Simulation summary

Task: estimate the r2SCAN+rVV10 result for orthorhombic Bi5InCa2 (Cmmm).
Answer: unit cell volume (Z = 2) 470.6 Å³ and volume per atom 29.41 Å³

Q: What does MACE-MPA-0 (machine-learned potential) give for trigonal InAg3Mg2 (P-3m1)?
A: The unit cell volume is 113.8 Å³ and the number of atoms in the cell is 6.

Task: estimate the HISS+SOC result for cubic ScSrBa2 (F-43m).
Answer: unit cell volume 779.6 Å³ and number of atoms in the cell 16

Task: estimate the PET-MAD-S 1.6 (machine-learned potential) result for trigonal Ga3LiSc2 (P3m1).
Answer: unit cell volume (6 atoms) 106.7 Å³

Q: What does WC give for V2Fe3Al (P4/mmm)?
A: The unit cell volume (Z = 1) is 68.99 Å³.

Q: What does r2SCAN0 give for Sr6SnGeNF (F-43m)?
A: The unit cell volume (40 atoms) is 1095 Å³.

Task: estimate the PET-OMat-S (machine-learned potential) result for cubic FePd (Pm-3m) (remark: not the ground state).
Answer: unit cell volume 28.27 Å³, number of atoms in the cell 2 and volume per atom 14.14 Å³

Task: estimate the HSE06 result for tetragonal In2STe2 (I41md).
Answer: unit cell volume 825.2 Å³, number of atoms in the cell 20 and volume per atom 41.26 Å³